Simulation summary

1. monoclinic Cs₂MgZnSTe₂ (space group No. 8): DFT (PBEsol) conventional cell volume 476.5 Å³, number of formula units Z 2
2. cubic perovskite lanthanum scandate (space group No. 221): DFT (PBE) conventional cell volume (Z = 1) 67.45 Å³
3. monoclinic CoIrRu₁₆ (space group No. 12): DFT (PBEsol) conventional cell volume 476.5 Å³, number of formula units Z 2
4. monoclinic Dy₆MoO₁₂ (space group No. 14): DFT (r2SCAN) conventional cell volume (Z = 4) 1030 Å³, volume per atom 13.55 Å³
5. trigonal KNb₁₂C₈Se₈ (space group No. 164): DFT (r2SCAN) conventional cell volume (Z = 1) 518.2 Å³
6. monoclinic Fe₂Pt₃Ni₇ (space group No. 12): r²SCAN+rVV10 conventional cell volume (24 atoms) 287.9 Å³
7. monoclinic PtNi₃Ge₄ (space group No. 11): MACE-MPA-0 (machine-learned potential) conventional cell volume (Z = 2) 233.5 Å³, volume per atom 14.59 Å³
8. SrCu2Ge2 (space group I4/mmm): DFT (PBE) conventional cell volume (10 atoms) 190.5 Å³
9. trigonal AlCu₂InO₄ (space group No. 164): DFT (PBE) conventional cell volume 97.53 Å³, number of formula units Z 1
10. PaPd6Pb (space group P4/mmm): DFT (r2SCAN) conventional cell volume (8 atoms) 138.2 Å³
11. tetragonal CaAuSi (space group No. 129): vdW-DF-cx conventional cell volume 127.4 Å³, number of atoms in the cell 6
12. tetragonal V₂Se₅ (space group No. 139): DFT (r2SCAN) conventional cell volume 478.1 Å³, number of atoms in the cell 14
13. La6In2GaGe (space group F222): r²SCAN+SOC conventional cell volume (40 atoms) 1207 Å³, volume per atom 30.17 Å³
14. FeSi-type PtAl: hybrid DFT (HSE06) conventional cell volume (Z = 4) 115.6 Å³
15. orthorhombic Mn₂Pd₅Zn (space group No. 55): DFT (r2SCAN) conventional cell volume 233.8 Å³, number of atoms in the cell 16
16. triclinic C₁₁H₁₂FAtN₄O₃ (space group No. 1): HSE06+D3 conventional cell volume 327.2 Å³, number of atoms in the cell 32
17. BaCaAg2As2 (space group P-3m1): DFT (r2SCAN) conventional cell volume 149.3 Å³, number of formula units Z 1, volume per atom 24.89 Å³
18. La2MgBe2Si4 (space group Cmmm): DFT (PBEsol) conventional cell volume (Z = 2) 364.3 Å³
19. triclinic Ga₂Sb₂TeS₃Se₂ (space group No. 1): hybrid DFT (HSE06) conventional cell volume 300.1 Å³, number of formula units Z 1, volume per atom 30.01 Å³
20. Sr5BaO6 (space group C2/m): DFT (PBEsol) conventional cell volume 418.7 Å³, number of atoms in the cell 24, volume per atom 17.45 Å³
21. KAgCl2 (space group P-3m1): PBE+D4 conventional cell volume 102.0 Å³, number of atoms in the cell 4
22. W2FeIr9 (space group P4/mmm): DFT (r2SCAN) conventional cell volume (Z = 1) 171.7 Å³
23. monoclinic Cu₄Cd₂Sn₂Te₇S (space group No. 8): DFT (PBEsol) conventional cell volume 905.1 Å³, number of atoms in the cell 32, volume per atom 28.28 Å³
24. rhombohedral NbTaCSi (space group No. 160): DFT (r2SCAN) conventional cell volume (hexagonal axes, Z = 3) 169.5 Å³, volume per atom 14.13 Å³